Simulation summary

We ran PET-OMAD-S (machine-learned potential) on Ag2TiSSe2 (space group Cmc21) and found that its arithmetic mean of the Voigt and Reuss shear moduli is 11.88 GPa, its VRH-averaged elastic modulus E is 32.36 GPa, its Poisson's ratio (Hill) is 0.363, its isotropic aggregate V_P is 3.171 km/s, its shear sound speed (polycrystalline) is 1.472 km/s and its θ_D^el is 173.8 K.
We ran r2SCAN meta-GGA on Ti6AlGe (space group P-6m2) and found that its adhesion work on the Ru(0001) surface (r2SCAN meta-GGA) is 5.03 J m⁻² and its wetting ratio W_ad/2γ with Ru(0001) (r²SCAN) is 0.893.
When PdPtCuGe (palladium platinum copper germanide) (space group F4̄3m) is calculated with r2SCAN meta-GGA, the absorption cross section per particle volume (C_abs/V) for a small sphere immersed in water, 400 to 700 nm is 26 μm²/μm³ and the absorption cross section per particle volume (C_abs/V) for a small sphere immersed in water, 700 to 1350 nm is 5.5 μm²/μm³.
We ran r2SCAN meta-GGA on WNiPt₂ intermetallic (space group Pmmm) and found that its color coordinate L* is 84, its CIELAB a* is 0.00, its colour coordinate b* is -2 and its CIELAB chroma is 2.
We ran HSE06 hybrid DFT on Sn-site Nb in melt-quenched amorphous O₆₆.₆₇Sn₃₃.₃₃ (arithmetic mean over sites) (remark: this method failed its lab check; a learned potential made the glass; only 1 of 6 sites gave a value) and found that its trap level E_t − E_v (+/0) is 2.92 eV, its trap depth E_c − E_t (+/0) is -0.55 eV, its trap level E_t − E_v (0/-) is 2.67 eV, its trap depth E_c − E_t (0/-) is -0.30 eV, its trap level E_t − E_v (+/-) is 2.80 eV and its trap depth E_c − E_t (+/-) is -0.42 eV.
We ran r2SCAN+U on Yb₂Ti(BO₃)₂ (space group C2/m) and found that its ΔE_f is -2.94 eV/atom.
We ran r2SCAN meta-GGA on CrB-type ZrPt and found that its Zr 4d PDOS at E_F (states/eV/Zr atom) is 0.47 and its Pt 5d PDOS at E_F (states/eV/Pt atom) is 0.095.
We ran r2SCAN+U on BaYFe₂O₅ (barium yttrium iron oxide) (space group Pmma) and found that its bulk modulus is 141 GPa.
When the (100) surface of K₃EuV₂O₈ (potassium europium vanadium oxide) (space group P2₁/m) is calculated with r2SCAN meta-GGA, the surface energy γ is 0.39 J m⁻².
When La2Ni3CuAs4 (space group P-4m2) is calculated with r2SCAN meta-GGA, the color coordinate L* is 74, the CIELAB a* is -3, the colour coordinate b* is 1 and the CIELAB chroma is 3.
When ordered CdTe₀.₈S₀.₂ (space group R3m) is calculated with G0W0 with spin-orbit coupling, the computed energy gap is 1.11 eV.
We ran r2SCAN meta-GGA on Ba₂Au₆ZnSi (barium gold zinc silicide) (space group Fm3̄m) and found that its imaginary part of the dielectric constant due to interband transitions at 3 eV is 17 and its imaginary part of the dielectric constant due to interband transitions at 5 eV is 4.5.
We ran revTPSS on BaTiBi₂ intermetallic (space group Cmcm) and found that its computed energy gap is 0.00 eV.
We ran r2SCAN meta-GGA on Hf₃CoAl₃Si₂ (hafnium cobalt aluminum silicide) (space group P6̄2m) and found that its average Bader charge of Hf is 1.39 e, its average Bader charge of Co is -3.47 e, its average Bader charge of Al is 1.45 e and its average Bader charge of Si is -2.52 e.
When ScAs₃S₆ (space group P2₁/m) is calculated with r2SCAN+rVV10 (remark: has imaginary modes), the lowest phonon frequency ω_min (imaginary shown as negative) is -58 cm^-1 and the highest lattice vibrational frequency is 396 cm^-1.
We ran r2SCAN meta-GGA on BaAl₂O₄ (barium aluminum oxide) (space group Ama2) (remark: signs depend on the cell's orientation) and found that its Pockels tensor component r33 is 0.76 pm/V, its Pockels tensor component r51 is -0.70 pm/V, its Pockels tensor component r23 is -0.48 pm/V, its Pockels tensor component r13 is -0.48 pm/V and its Pockels tensor component r42 is -0.22 pm/V.
When Ca2MoO4 (space group Pbca) is calculated with r2SCAN+U, the largest sphere-integrated spin magnetic moment is 1.06 μ_B, the mean spin-splitting energy over the uppermost 1 eV of the occupied bands is 0.018 eV, the average spin splitting in the lowest 1 eV of unoccupied states is 0.038 eV and the relative energy of the lowest-lying non-altermagnetic spin structure (lowest altermagnet taken as zero) is 0.2 meV per magnetic atom.
When Rb₃V₅O₁₄ (rubidium vanadium oxide) (space group P31m) (absolute temperature 300 K) is calculated with r2SCAN meta-GGA, the lattice thermal conductivity (κ_l) along [100] is 1.3 W/m-K and the lattice thermal conductivity κ_l in the b direction is 1.3 W/m-K.
When V6FeIr (space group Amm2) is calculated with r2SCAN meta-GGA, the bulk resistivity times mean free path along the axis where the product is largest is 15.7 ×10⁻¹⁶ Ω m² and the transport spin polarization is -23 %.
When Pb₆MoO₆(BO₃)₂ (space group Cmcm) is calculated with r2SCAN+rVV10, the volume is 16.1 Å^3/atom.
When Zn₂GeO₄ (space group P4₁22) is calculated with r2SCAN meta-GGA, the average Bader charge of Zn is 1.35 e, the average Bader charge of Ge is 2.51 e and the average Bader charge of O is -1.30 e.
We ran DFT (PBEsol) on SnGe₅ (tin germanide) (space group Imm2) ((010) in-plane biaxial strain of +4.5%, no out-of-plane cell relaxation) and found that its density of states within about 0.2 eV of the Fermi energy is 0.082 states/eV per atom, its strain energy per atom is 41.70 meV/atom and its mean in-plane stress (negative in compression) is 5.376 GPa.
We ran r2SCAN meta-GGA on Mg4Pt2GaGe (space group P-6m2) and found that its ΔE_f is -0.67 eV/atom.
When MoSe₂(0001) (P6₃/mmc) with an InP(110) (F4̄3m) overlayer is calculated with r2SCAN+rVV10, the ideal work of separation (W_sep) is 0.273 J m⁻², the shortest interatomic distance across the interface is 3.36 Å and the interface dipole is 0.0470 eV.
We ran r2SCAN meta-GGA on Sr₂LaY intermetallic (space group P4mm) and found that its imaginary part of the dielectric constant due to interband transitions at 0.5 eV is 51, its imaginary part of the dielectric constant due to interband transitions at 0.75 eV is 42, its imaginary part of the dielectric constant due to interband transitions at 1 eV is 34, its imaginary part of the dielectric constant due to interband transitions at 1.25 eV is 27, its imaginary part of the dielectric constant due to interband transitions at 1.5 eV is 20 and its imaginary part of the dielectric constant due to interband transitions at 2 eV is 14.
We ran r2SCAN meta-GGA on SrLa2O4 (space group Fd-3m) (at 600 K) and found that its phonon frequency at which cumulative κ_lat reaches 50% of the total is 41 cm^-1 and its phonon frequency at which cumulative κ_lat reaches 90% of the total is 105 cm^-1.
We ran r2SCAN with HSE06 band edges on F-site S in cubic perovskite CsCaF₃ (remark: further charges may be stable) and found that its N_unpaired (q = +3) is 0.00, its N_unpaired (q = +2) is 1, its N_unpaired (q = +1) is 0.00, its N_unpaired (q = 0) is 1 and its N_unpaired (q = -1) is 0.00.
We ran r2SCAN meta-GGA on Mn3Rh (space group Immm) and found that its average interband contribution to Im(ε) in the 800–2500 nm range is 23.
When HfCu₆Zn₅ intermetallic (space group Cmmm) is calculated with r2SCAN meta-GGA, the imaginary part of the dielectric constant due to interband transitions at 0.5 eV is 58, the imaginary part of the dielectric constant due to interband transitions at 0.75 eV is 47, the imaginary part of the dielectric constant due to interband transitions at 1 eV is 48, the imaginary part of the dielectric constant due to interband transitions at 1.25 eV is 40, the imaginary part of the dielectric constant due to interband transitions at 1.5 eV is 30 and the imaginary part of the dielectric constant due to interband transitions at 2 eV is 28.
We ran r2SCAN meta-GGA on Hf₃Rh₂Sn₃ intermetallic (space group P6̄2m) and found that its principal EFG component V_zz at the Hf site is 21.8 ×10²¹ V/m², its EFG asymmetry parameter η at the Hf site is 0.21, its magnitude of the Hf quadrupole coupling constant is 1773 MHz, its position of the highest-frequency peak in the hafnium NQR spectrum is 378 MHz, its principal EFG component V_zz at the Rh site is 3.05 ×10²¹ V/m² and its EFG asymmetry parameter η at the Rh site is 0.00.
We ran HSE06 hybrid DFT on Hf₂CAl (space group R3m) and found that its density of states within about 0.2 eV of the Fermi energy is 0.206 states/eV per atom and its Fermi-surface average of v_F is 6.982 10⁵ m/s.
We ran r2SCAN with HSE06 band edges on NbPt in contact with a-SiO₂ (remark: a learned potential made the glass; doubtful) and found that its Schottky barrier to the valence band is 4.97 eV.